DFT results

orthorhombic manganese tin sulfide (Mn2SnS4) [Cmmm, no. 65] / HSE / unit cell volume (14 atoms): 286.3 Å³
tetragonal SiO2 [I41/amd, no. 141] / GGA-PBE / unit cell volume (Z = 4): 106.9 Å³
tetragonal Ag2ZnSiTe4 [I-42m, no. 121] / r²SCAN / unit cell volume (16 atoms): 479.2 Å³
monoclinic LiZnBO3 [Cc, no. 9] / r²SCAN / unit cell volume (Z = 4): 229.0 Å³
trigonal strontium manganese plutonium oxide (SrMnPuO6) [P-31c, no. 163] / r2SCAN+U / unit cell volume (Z = 2): 257.8 Å³
orthorhombic MgZr3Ir2NiGa2 [Amm2, no. 38] / SevenNet-0 (machine-learned potential) / unit cell volume: 314.6 Å³ / number of atoms in the cell: 18
tetragonal RhIrAl2 intermetallic [P4/mmm, no. 123] / MACE-MPA-0 (machine-learned potential) / unit cell volume (4 atoms): 54.26 Å³
Zr4S2Se3Te3 [P3m1] / r2SCAN+rVV10 / unit cell volume (12 atoms): 323.0 Å³ / volume per atom: 26.92 Å³
cubic potassium tantalum oxide (KTaO3) [Pm-3m, no. 221] / PET-OMat-S (machine-learned potential) / unit cell volume: 65.29 Å³ / number of atoms in the cell: 5 / volume per atom: 13.06 Å³
cubic Pu4As3P [Pm-3m, no. 221] / CHGNet 0.3.0 (machine-learned potential) / unit cell volume: 192.7 Å³ / number of formula units Z: 1
tetragonal lutetium nickel nitride (Lu4NiN3) [P4mm, no. 99] / DFT-LDA / unit cell volume (16 atoms): 218.6 Å³ / volume per atom: 13.66 Å³
trigonal tin silicide (SnSi5) [P3m1, no. 156] / PET-OMat-S (machine-learned potential) / unit cell volume: 136.1 Å³ / number of formula units Z: 1